Simulation summary

According to DFT-r2SCAN, Ni2HfGe [P63/mmc, no. 194] has a size of the Hf NMR quadrupolar coupling C_Q of 852 MHz, a highest-frequency Hf NQR line of 183 MHz, an electric field gradient V_zz at Ge of 10.7 ×10²¹ V/m², a η_Q(Ge) of 0.00, a size of the Ge NMR quadrupolar coupling C_Q of 50.6 MHz and a highest-frequency Ge NQR line of 8.44 MHz. At the DFT-r2SCAN level, NaScB14 [Imma, no. 74] shows a size of the Sc NMR quadrupolar coupling C_Q of 49.0 MHz and a highest-frequency Sc NQR line of 9.69 MHz.